Task: estimate the r²SCAN result for CaAu2Ge (calcium gold germanide) (space group Cmcm).
Answer: unscreened plasma energy of free electrons 3.63 eV, least unscreened plasma energy over polarisations 3.13 eV, lowest plasmon 12.63 eV, sunlight absorbed by an opaque piece 45 %, daylight through a 10 nm film 25 % and width of hyperbolic range 0.00 eV

Q: What does r²SCAN give for the Ba-Mg-Co-Ga compound BaMg2CoGa (space group P4/mmm)?
A: The shear modulus is 31.5 GPa, the Young's modulus is 76.5 GPa, the Poisson ratio is 0.22, the density is 4.40 g/cm³, the hydrostatic bulk modulus is 44.5 GPa and the universal anisotropy index is 1.9.